Simulation summary

## geversite (PtSb2)
MS2 results
volume of the unit cell (Z = 4): 270.1 Å³

## SrRu2O6 (P-31m)
r2SCAN results
volume of the unit cell (Z = 1): 123.8 Å³
volume per atom: 13.75 Å³